Simulation summary

crystal; space group; system; method; result
AgMgPO4; I-4; at 300 K; r2SCAN meta-GGA; "median free path of the heat carriers 27 nm; median v_g of heat-carrying phonons 2.0 km s⁻¹; κ-weighted median phonon relaxation time 10 ps"
Bi2O4Zn; P42/mbc; -; r2SCAN meta-GGA; magnetic moment 0.00 μB per atom
CuF6U; P-1; -; r2SCAN+U; E_f -3.14 eV per atom
Cr3O19Ta7; Pm; -; r2SCAN meta-GGA; energy of the FM state above the lowest magnetic order (collinear or noncollinear) 204 meV per magnetic atom